DFT results

With r2SCAN+rVV10, we obtain for a neutral sulfur vacancy (VS) in Ge₂SeS (space group Pmc2₁) (S-rich) a unrelaxed formation energy of 2.86 eV and a change of net moment of 0.0 μB. With r2SCAN+rVV10, we obtain for WMoS₄ (space group Amm2) an electrons per atom (filled shells, W 5d) of 4.9, an electrons per atom (filled shells, Mo 4d) of 5.2, a band centre from the valence band top (filled shells, Mo 4d) of -3.67 eV, an electrons per atom (filled shells, S 3p) of 4.3 and a band centre from the valence band top (filled shells, S 3p) of -4.04 eV. With r2SCAN, we obtain for Sr₂Au₃P (space group Pmm2) a nearest neighbours (Au–P) of 2.44 Å, a nearest neighbours (Au–Au) of 2.74 Å, a nearest neighbours (Sr–Au) of 3.21 Å and a nearest neighbours (Sr–P) of 3.28 Å. Calculations on C₁₁H₈F₇N₂O₃PS (space group Pc) with r2SCAN+rVV10 yield an electrons per atom (filled shells, F 2p) of 5.3 and a band centre from the valence band top (filled shells, F 2p) of -4.97 eV. With optB88-vdW, we obtain for rock-salt zirconium carbide (space group Fm-3m) a density of states within about 0.2 eV of the Fermi level of 0.152 states/eV per atom and a mean Fermi velocity of 5.619 10⁵ m/s. With r2SCAN+DMFT at 600 K with a fixed double counting, paramagnetic, we obtain for Mn2TaSi (space group Fm-3m) (double counting: fixed, bands: r2scan, kelvin: 600) a paramagnet's gap by DMFT of 0.0 eV, a mass enhancement by DMFT of 1.40, an electronic heat capacity coefficient γ by DMFT, per formula unit of 13.5 mJ/(mol K²), a paramagnet's largest lasting local moment along one axis by DMFT of 0.33 μB and a largest instantaneous local moment along one axis by DMFT of 1.78 μB. With r2SCAN with HSE06 band edges, we obtain for an yttrium vacancy (VY) in scheelite yttrium niobate (remark: further charges may be stable) a zero phonon line (electron capture at charge +1) of 4.10 eV and a relaxation energy (electron capture at charge +1) of 3.15 eV. With r2SCAN, we obtain for CuScF5 (space group C2/c) a gap slope with pressure of -10.7 meV/GPa, a calculated gap slope with log volume of 0.94 eV, a calculated least direct gap slope with log volume of 0.88 eV, a log moment slope with log volume of 0.04 and a hydrostatic bulk modulus of 88.2 GPa. Calculations on PdInGa₃ (space group P2₁/m) with r2SCAN yield an interband ε2 (3 eV) of 12 and an interband ε2 (5 eV) of 5.1. Calculations on La₂Ru₂Sn₂N (space group C2/m) with r2SCAN yield a states at Fermi level with spin-orbit coupling of 0.50 per eV per atom. With r2SCAN+rVV10, we obtain for ScICl (space group P1) (+1.5% biaxial strain in the (001) plane) (remark: doubtful: the average over energy may be far from the value at the Fermi level itself, and can even change the other way) a density of states within about 0.4 eV of the Fermi level of 0.561 states/eV per atom. With r2SCAN, we obtain for Fe₂MnGa (space group I4/mmm) a volume of 13.1 Å³/atom. With PBEsol, we obtain for CrAl₄ (space group Im-3m) a volume of 18.0 Å³/atom. With r2SCAN+U, we obtain for YCr₂MoO₆ (space group R3) a nearest neighbours (Cr–O) of 1.96 Å, a nearest neighbours (Mo–O) of 2.12 Å and a nearest neighbours (Y–O) of 2.19 Å. With PBEsol, we obtain for Be₂Mg₂Se₃Te (space group R3m) (uniaxial strain ε = +1% along [1-100]) a lowest optical phonon at the zone centre (negative if imaginary) of 21.52 cm⁻¹. Calculations on K₄OCl₂ (space group I4/mmm) with PBEsol yield a shear modulus (Hill average) of 10.07 GPa, a Young's modulus (Hill average) of 25.66 GPa, an elastic constant C11 of 42.22 GPa, an elastic constant C12 of 3.93 GPa and an elastic constant C13 of 9.30 GPa.